Simulation summary

Calculations on Nb3Ir [Pm-3n] with DFT-PBEsol yield a lowest optical phonon frequency at Γ (imaginary shown as negative) of 107.9 cm^-1, a λ of 0.667 and an average distance an electron travels between collisions at room temperature of 3.867 nm. Calculations on a sheet of BiSbTe3 [P2/m] (1 layer) with PBE+D3(BJ) yield a cleaving energy of 0.45 J m⁻². With DFT-r2SCAN, we obtain for ZrNbGa [P63/mmc, hexagonal] a density ρ of 7.67 g/cc, a cohesive energy of 5.44 eV per atom and a density of states at the Fermi energy of 0.421 per eV per atom. Calculations on Ti2TaC3 [P-3m1] with DFT-r2SCAN yield a calculated bandgap of 0.00 eV. Calculations on GaAlO3 [R32, rhombohedral] (+0.5% biaxial strain in the (0001) plane) with DFT-PBEsol yield an ε(0) of 13.0. Calculations on BiSbTe2Se [R3m, rhombohedral] with LDA (VWN) yield a calculated smallest direct gap of 0.160 eV. With PBE+D3(BJ), we obtain for an isolated sheet of ordered WS1.5Se0.5 [Cm, monoclinic] (3 layers) a cleaving energy of 0.61 J m⁻². Calculations on V5Ni3P4 [Pm, monoclinic] with DFT-r2SCAN yield a calculated bandgap of 0.00 eV.